Calculated properties

| Compound | Symmetry | System | Functional | Result |
|---|---|---|---|---|
| ordered Ba0.25Sr0.75Mg2 | R3m, no. 160 | - | DFT (r2SCAN) | imaginary dielectric function ε_2 (interband only) at 3 eV 7.0; imaginary dielectric function ε_2 (interband only) at 5 eV 2.1 |
| Hf3Zr2Ge3 | P6_3/mcm, no. 193 | - | DFT (r2SCAN) | minimum hafnium–germanium bond distance d_min 2.73 Å; Zr–Zr nearest-neighbor distance 2.78 Å |
| Sr2Si3 | Cmcm, no. 63 | - | DFT (r2SCAN) | volume 25 Å³/atom |
| HgSO4 | Pmn21 | - | DFT (r2SCAN) | static dielectric constant κ 12 |
| Hf2RhIn | P4/mmm, no. 123 | - | DFT (r2SCAN) | perceptual lightness L* 76; colour parameter a* 1; color parameter b* 2; metric chroma C*_ab 2 |
| CoNiZn2 | P4/mmm, no. 123 | - | HISS | min. optical phonon freq. at Γ (imag. as negative) 153.6 cm-1 |
| GaVO4 (gallium vanadate) | Cmcm, no. 63 | holes in the valence band | HSE06+SOC | maximum PF/τ at 300 K with a Seebeck coefficient of at least 100 μV/K in magnitude 6.3 ×10¹⁰ W/(m K² s) |
| La2Ag3Ga | Pmm2, no. 25 | - | DFT (r2SCAN) | elastic tensor component C11 55.1 GPa; elastic tensor component C12 47.5 GPa; elastic tensor component C13 46.0 GPa; elastic tensor component C22 121 GPa; elastic tensor component C23 64.5 GPa; elastic tensor component C33 116 GPa |
| Cr2GeSeO8 | Cmmm, no. 65 | - | r2SCAN+U | phonon mean free path at 50% cumulative lattice thermal conductivity at 300 K (BTE, r2SCAN+U) 74.3 nm; four-phonon contribution to the total scattering rate of heat-carrying phonons at 300 K (BTE, r2SCAN+U) 4.0 % |
| Pd15Cu4Au | P4/mmm, no. 123 | - | DFT (r2SCAN) | bare conduction-electron plasma energy E_p 6.01 eV; unscreened plasma energy (minimum over polarisation directions) 5.82 eV; LSPR quality factor −ε′/ε″ (λ = 633 nm) 0.70; α_s (opaque sample) 27 %; light transmittance τ_v of a 10 nm layer 24 %; bandwidth of hyperbolic dispersion 0.00 eV |
| Zr2TaZn6 | P6/mmm | - | DFT (r2SCAN) | Fermi-level DOS projected onto Zr 4d orbitals (per eV per Zr atom) 1.74; Fermi-level DOS projected onto Ta 5d orbitals (per eV per Ta atom) 1.18; Fermi-level DOS projected onto Zn 3d orbitals (per eV per Zn atom) 0.024 |
| LuTaS4 | C2/c, no. 15 | uniaxial [001] strain of +1.5%, laterally clamped | DFT (PBEsol) | min. optical phonon freq. at Γ (imag. as negative) 69.38 cm-1 |
| Zr5Sb3Se | P63/mcm | - | DFT (r2SCAN) | compression modulus 118 GPa |
| Ca2TaN3 | Cmce, no. 64 | - | DFT (r2SCAN) | m*_h,a 0.36 m0; m_h* along c 1.4 m0; hole effective mass along b 24 m0 |
| La3O2F5 | Pnma, no. 62 | - | DFT (r2SCAN) | vibrational frequency with the highest IR intensity 284 cm-1; band strength A of the most intense IR absorption 442 km/mol; total intensity of the IR-active modes 4990 km/mol; highest LO frequency of the IR-active modes 549 cm-1 |
| MgMn2O4 | Imma | at 300 K | r2SCAN+U | frequency at 50% cumulative lattice thermal conductivity 87 cm-1; frequency at 90% cumulative lattice thermal conductivity 243 cm-1 |